Calculated properties

monoclinic scandium gallium aluminum nitride ScGa2Al3N6 [Cm, monoclinic] / PET-OMat-S (machine-learned potential) / cell volume: 279.2 Å³ / number of formula units Z: 2
TiPtNi2Si4 [Pm] / WC / cell volume V (8 atoms): 109.6 Å³ / volume per atom: 13.70 Å³
trigonal SnHf2S5Se [P3m1, trigonal] / r2SCAN+rVV10 / cell volume V: 206.8 Å³ / number of atoms in the cell: 9
trigonal yttrium orthoscandate [P3m1, trigonal] / GGA-PBE / unit cell volume (Z = 1): 62.99 Å³
Pt2Al [Pnma] / GGA-PBEsol / cell volume (12 atoms): 173.2 Å³
cubic intermetallic BaCd [Pm-3m, cubic] / r²SCAN / volume of the unit cell (Z = 1): 76.12 Å³ / volume per atom: 38.06 Å³
orthorhombic tantalum molybdenum vanadium carbide Ta2MoVC4 [Pmm2, orthorhombic] / r²SCAN / conventional cell volume (8 atoms): 85.42 Å³
hexagonal intermetallic HfCuIn [P63mc, hexagonal] / mBEEF / cell volume V (Z = 2): 109.2 Å³
orthorhombic KRb3C4O4 [Amm2, orthorhombic] / GGA-PBEsol / conventional cell volume: 421.5 Å³ / number of atoms in the cell: 24
Pa2Se4Br [Ima2] / r2SCAN+rVV10 / unit cell volume: 796.3 Å³ / number of formula units Z: 4
hexagonal W4B4C3 [P63/mmc, hexagonal] / r²SCAN / unit-cell volume: 207.2 Å³ / number of atoms in the cell: 22
monoclinic intermetallic SrCa3Zn [Cm, monoclinic] / r²SCAN / unit cell volume: 770.3 Å³ / number of atoms in the cell: 20 / volume per atom: 38.51 Å³
triclinic C8H16CuN8Ni [P-1, triclinic] / r2SCAN+rVV10 / unit-cell volume (34 atoms): 315.2 Å³ / volume per atom: 9.270 Å³
orthorhombic magnesium palladium oxide MgPdO2 [Pmna, orthorhombic] / GGA-PBE / unit cell volume (8 atoms): 99.14 Å³ / volume per atom: 12.39 Å³
orthorhombic TiLaSbS6 [Cmc21, orthorhombic] / r2SCAN+rVV10 / conventional cell volume: 825.5 Å³ / number of formula units Z: 4
TiIrRuGe [I-4m2] / r²SCAN / volume of the conventional unit cell (Z = 2): 113.2 Å³
MgZn3O4 [P-43m] / GGA-PBEsol / cell volume V: 94.31 Å³ / number of formula units Z: 1
trigonal intermetallic Li3YBi2 [P-3m1, trigonal] / r²SCAN / unit cell volume: 136.4 Å³ / number of formula units Z: 1
tetragonal intermetallic Mn3FeCo2 [P4/mmm, tetragonal] / MACE-MPA-0 (machine-learned potential) / volume of the unit cell (Z = 1): 70.61 Å³
ScBP2 [P-3m1] / PBE+D3(BJ) / unit-cell volume: 110.7 Å³ / number of formula units Z: 2
Li3Sc6Pt4Sb7 [R3] / HSE / cell volume V (hexagonal axes): 1307 Å³ / number of atoms in the cell: 60
monoclinic SrBa4N2S2 [C2/m, monoclinic] / r2SCAN+SOC / unit cell volume (Z = 2): 522.8 Å³ / volume per atom: 29.04 Å³
In7AlAs8 [P-42m] / r2SCAN+rVV10 / volume of the conventional unit cell: 437.8 Å³ / number of formula units Z: 1
Bi [C2/m] / MACE-MPA-0 (machine-learned potential) (remark: doubtful) / cell volume: 135.4 Å³ / number of atoms in the cell: 4
orthorhombic Ga2O2ClBr [Pmm2, orthorhombic] / HSE06+D3 / cell volume V: 103.3 Å³ / number of formula units Z: 1 / volume per atom: 17.22 Å³
PtIr2Si2 [P-3m1] / GGA-PBEsol / cell volume V (5 atoms): 72.01 Å³
LiGaO2 [Pna21] / GGA-PBE / unit-cell volume (16 atoms): 178.4 Å³
rhombohedral calcium platinum boride CaPt12B6 [R-3m, rhombohedral] / r²SCAN / cell volume V (hexagonal axes, 57 atoms): 837.3 Å³
monoclinic copper tantalum tungsten oxide CuTaWO7 [C2/c, monoclinic] / r2SCAN+rVV10 / unit-cell volume (80 atoms): 943.2 Å³
trigonal tungsten titanium molybdenum sulfide W2TiMoS8 [P3m1, trigonal] / r2SCAN+rVV10 / cell volume V (12 atoms): 220.3 Å³
hexagonal intermetallic MnRu3 [P63/mmc, hexagonal] / r²SCAN / conventional cell volume: 107.8 Å³ / number of formula units Z: 2
rhombohedral Al5In2Sb6As [R3m, rhombohedral] / LAK / unit-cell volume (hexagonal axes): 1324 Å³ / number of atoms in the cell: 42